Computed values

Formula, Space group, Theory, E(VB) − E(VB−1) [eV]
K2TlBiCl6, R3, r2SCAN+rVV10, 1.18
CdLi₄Ge₂S₇, "Cc, monoclinic", DFT (r2SCAN), 0.01